When rhombohedral CaSb2S4 (space group R-3m) is calculated with optB86b-vdW, the magnetic moment is 0.00 μB per formula unit.
When Ca2NiFeO6 (space group C2/m) is calculated with r2SCAN+U, the total spin moment is 4.0 μB/formula unit.
When C1b MnPtSn is calculated with r2SCAN+D3 (remark: D3 may have made this false), the net magnetic moment is 3.92 μB/formula unit.
We ran r²SCAN on orthorhombic ScPt2Si (space group Cmcm) and found that its magnetic moment is 0.00 μB/formula unit.
When hexagonal V12Al3C8 (space group P6_3/mcm) is calculated with r²SCAN, the magnetic moment is 0.00 μB/formula unit.
When rhombohedral La2NiGeO6 (space group R-3) is calculated with r²SCAN, the net magnetic moment per formula unit is 0.00 μB.
We ran BLYP+SOC on hexagonal Co6ZnGaSn4 (space group P6/mmm) (remark: another spin order may be lower) and found that its net magnetic moment is 3.15 μB/formula unit.
When orthorhombic RhSiTe (space group Pbca) is calculated with HSEsol, the magnetic moment per formula unit is 0.00 μB.
When monoclinic SOCl2·H2O (space group P2_1) is calculated with r²SCAN, the net magnetic moment is 0.00 μB per formula unit.
When breithauptite (nickel antimonide) (space group P6_3/mmc) is calculated with r²SCAN, the total magnetic moment is 0.00 μB per formula unit.
We ran GGA-PBEsol on orthorhombic MnPtTe2 (space group Pmma) (remark: another spin order may be lower) and found that its net magnetic moment is 3.20 μB/formula unit.
We ran r²SCAN on trigonal ScAl7N8 (space group P3m1) and found that its magnetic moment per formula unit is 0.00 μB.
When r-BS (space group R-3m) is calculated with HSE06+D3, the magnetic moment is 0.00 μB per formula unit.
We ran r²SCAN on orthorhombic VNb2TaO8 (space group Cmmm) (remark: another spin order may be lower) and found that its total magnetic moment is 3.76 μB per formula unit.
We ran r2SCAN+rVV10 on trigonal Gd3CNH2 (space group P-3m1) and found that its total spin moment is 21.0 μB/formula unit.
We ran r²SCAN on trigonal Cs2LiCrF6 (space group P-3m1) and found that its net moment is 3.0 μB/formula unit.
We ran r²SCAN on orthorhombic RuOF2 (space group C222_1) and found that its total magnetic moment per formula unit is 0.00 μB.
When tetragonal ZnMn2PN4 (space group I-42m) is calculated with r²SCAN, the net moment is 0.00 μB/formula unit.
We ran r²SCAN on Cr2Co3O8 (space group Cmce) (remark: another spin order may be lower) and found that its net moment per formula unit is 11.00 μB.
When K2Mn4GeTe3 (space group Amm2) is calculated with r2SCAN+rVV10, the net magnetic moment is 0.00 μB/formula unit.
We ran r2SCAN+rVV10 on monoclinic FeSb2Se4 (space group C2/m) and found that its net magnetic moment per formula unit is 0.00 μB.
We ran r2SCAN+U on monoclinic Cs2Li2PuO4 (space group C2/m) and found that its net moment per formula unit is 0.00 μB.
We ran r2SCAN+rVV10 on tetragonal cobalt(II) sulfide (CoS) (space group P4/nmm) and found that its magnetic moment per formula unit is 0.00 μB.
When orthorhombic RbSrTiF6 (space group Imma) is calculated with r2SCAN+U, the total spin moment is 1.00 μB/formula unit.